Simulation summary

compound	symmetry	system	theory	remark	result
Co2Ga	Pnma	-	r²SCAN	-	density of electronic states at ε_F 0.36 per eV per atom
Co-Rh-Al compound Co3RhAl4	P4/mmm, #123	-	r²SCAN	-	Drude plasma frequency 4.05 eV; √⟨v_F²⟩ 5.73 ×10⁵ m/s; resistivity–mean free path product (ρλ) 18.2 ×10⁻¹⁶ Ω m²; min. plasma freq. 3.07 eV; largest intraband plasma frequency 4.46 eV; resistivity–mean free path product along the best axis 14.4 ×10⁻¹⁶ Ω m²
Ga3AlN4 (gallium aluminum nitride)	P-43m, #215	-	r²SCAN	-	refractive index 2.263
Mg2Co2P (magnesium cobalt phosphide)	P4/mbm, #127	-	r²SCAN	-	magnitude of e²qQ/h at the Co site 25.8 MHz; highest pure quadrupole resonance frequency of cobalt 5.41 MHz; electric field gradient V_zz at P 6.63 ×10²¹ V/m²; phosphorus electric field gradient (EFG) asymmetry parameter 0.00
Ba5In2As (barium indium arsenide)	I4/mcm, #140	-	r²SCAN	-	calculated VBM–CBM gap 0.00 eV
Ca2NbN3 (calcium niobium nitride)	Cmc2_1, #36	at 600 K	r²SCAN	-	lattice thermal conductivity 7.9 W/m·K; lattice thermal conductivity without isotope scattering 7.9 W/m·K; lattice thermal conductivity of a polycrystal with 100 nm grains 5.5 W/m·K; lattice contribution to the thermal diffusivity 3.3 mm²/s; isochoric heat capacity per unit volume 2.38 MJ/(m³ K); anharmonic phonon linewidth as a percentage of phonon frequency (weighted by heat capacity) 2.7
CrPt5P (chromium platinum phosphide)	P4/mmm, #123	spins alternating (110) planes	r²SCAN	-	mean atomic volume 15.1 Å^3/atom
Zr2Co3Sn	P63/mmc	-	r²SCAN	-	Fermi-level density of states g(E_F) in the presence of SOC 0.51 per eV per atom
Bi3InSn2Se8 (bismuth indium tin selenide)	C2/m, #12	zirconium dopant on an indium site (Zr_In), in the growth that favours it most	r2SCAN+rVV10 with HSE06 band edges	-	charge-state +1 formation energy (E_F at the VB maximum) -0.32 eV; charge-state 0 formation energy (E_F at the VB maximum) 0.33 eV
BiNiTeO6	P-31c	(10-12) surface, ending in 2 O over 2 O and NiTe, from the bulk band edges	HSE	-	conduction band minimum below the vacuum level 5.63 eV
Fm-3m SrF2(110) on I-42d MgSiAs2(001), fit 2	-	-	r2SCAN+rVV10	-	work of separation 0.545 J m-2; shortest film–substrate distance 1.90 Å; interfacial dipole shift -2.30 eV
BaPd4In2Sn	R-3m	-	r²SCAN	-	density of electronic states at ε_F 0.50 per eV per atom
LaSc2ZrO (lanthanum scandium zirconium oxide)	P4/mmm, #123	-	r²SCAN	-	mean atomic volume 20.6 Å^3/atom
AsGaOSr	P6_3mc, #186	holes	HSE06+SOC	-	maximum power factor divided by relaxation time at 300 K 6.4 ×10¹⁰ W/(m K² s); maximum power factor divided by relaxation time at 600 K 22 ×10¹⁰ W/(m K² s); maximum power factor divided by relaxation time at 900 K 40 ×10¹⁰ W/(m K² s)
amorphous AlSiBON (27.8 at.% Al, 8.1 at.% Si, 6.8 at.% B, 35.5 at.% O and 21.8 at.% N)	-	-	r2SCAN+rVV10	a learned potential made the glass	harmonic specific heat at 500 K 1.03 kJ/(kg K); harmonic specific heat at 600 K 1.10 kJ/(kg K)
Zr-Pd-Al compound Zr2Pd2Al	P4/mbm, #127	-	r²SCAN	-	mean atomic volume 18.6 Å^3/atom
Ba2EuNbO6	C2/c	-	r²SCAN	without LO-TO splitting	highest-frequency Γ mode without LO–TO splitting 773 cm⁻¹
Ag-Pd-Ni compound Ag3PdNi	P2/m, #10	at 8 GPa	MACE-MPA-0 (machine-learned potential)	-	frequency of the lowest Γ-point optical mode (negative values denote imaginary frequencies) 16.88 cm⁻¹
CeCo2Ge2 (cerium cobalt germanide)	I4/mmm, #139	-	r²SCAN	metallic, and in good metals electrons carry most of the heat	K/μ 1.71; longitudinal acoustic velocity 4.94 km/s; v_t 2.83 km/s; mean acoustic wave velocity 3.14 km/s; Θ_D 367 K; amorphous limit of the lattice thermal conductivity 0.91 W/m·K
beta-Ca3N2	-	-	r2SCAN+SOC	The undoped crystal's own electrons and holes change the coefficient by 10 μV/K or more up to 10¹⁸ per cm³ at 900 K, and the second set's often at heavier doping and lower temperature too. Those values hang on the gap, and on giving electrons and holes the same relaxation time. r2SCAN usually makes a gap too narrow. HSE06 gives these bands a gap of 1.72 eV	undoped Seebeck coefficient at 900 K in the density-of-states scattering model -616 uV/K
BaMnH2Cl8	C2/m	-	r2SCAN+U+rVV10 shifted to the HSE06 gap	-	principal refractive index at 589 nm (3° from b) 2.11; real part of the refractive index at 589 nm with the electric field 22° off the a axis 2.19; n (λ = 589 nm, E at 35° to c) 2.27
B4BiGa3O12	R32, #155	-	r²SCAN	-	first moment of the normalized bismuth partial phonon density of states 100 cm⁻¹; first moment of the normalized gallium partial phonon density of states 233 cm⁻¹; first moment of the normalized boron partial phonon density of states 898 cm⁻¹; first moment of the normalized oxygen partial phonon density of states 519 cm⁻¹
Tb-Ni-Ga compound Tb3Ni6Ga2	Im-3m, #229	-	r²SCAN	-	L* (CIELAB colour) 85; a* value -3; CIELAB b* 13; C* (CIELAB color) 14
Fe-Ni compound Fe2Ni3	C2/m, #12	-	r²SCAN	-	interband ε_2 at 0.5 eV 42; interband ε_2 at 0.75 eV 29; interband ε_2 at 1 eV 29; interband ε_2 at 1.25 eV 23; interband ε_2 at 1.5 eV 28; interband ε_2 at 2 eV 28
BaF2O5TeW	P2_1/c, #14	tellurium vacancy (V_Te), in the growth that favours it most	r2SCAN with HSE06 band edges	further charges may be stable	charge-state +2 formation energy (E_F at the VB maximum) 3.08 eV; charge-state +1 formation energy (E_F at the VB maximum) 4.38 eV; charge-state 0 formation energy (E_F at the VB maximum) 5.28 eV; charge-state -2 formation energy (E_F at the VB maximum) 8.46 eV; charge-state -3 formation energy (E_F at the VB maximum) 11.20 eV; charge-state -4 formation energy (E_F at the VB maximum) 14.05 eV
KSbTe2	P4mm, #99	-	SCAN	doubtful: it includes the strain energy of another functional's geometry	ΔH_f -0.46 eV/atom
Ca-Ag-Ga-Al compound Ca2Ag4Ga3Al	P-4m2, #115	-	r²SCAN	-	interband ε_2 at 0.5 eV 55; interband ε_2 at 0.75 eV 37; interband ε_2 at 1 eV 22; interband ε_2 at 1.25 eV 19; interband ε_2 at 1.5 eV 15; interband ε_2 at 2 eV 11
Pt7Sn8OsS8	P1	-	r²SCAN	-	shear modulus μ 61 GPa; Young's modulus E 158 GPa
SiTe3Y	P-31m, #162	-	r2SCAN+rVV10	-	calculated slope of the minimum direct gap vs. ln(V/V_0) 1.57 eV; bulk modulus of elasticity 20.3 GPa
ScMnGe (scandium manganese germanide)	P31m, #157	neutral scandium vacancy (V_Sc), 27-atom cell	PBEsol+DMFT	-	highest long-lived on-site d-electron moment in the paramagnetic (PM) phase 3.424 μB; largest instantaneous d-shell moment m_inst 3.597 μB
Cs3KTc2O8 (cesium potassium technetium oxide)	C2/m, #12	-	r²SCAN	-	magnitude of e²qQ/h at the Tc site 41.8 MHz; highest pure quadrupole resonance frequency of technetium 6.96 MHz
Pt-Cu-Au compound Pt3Cu12Au	P4/mmm, #123	-	r²SCAN	-	L* (CIELAB colour) 84; a* value 1; CIELAB b* 5; C* (CIELAB color) 5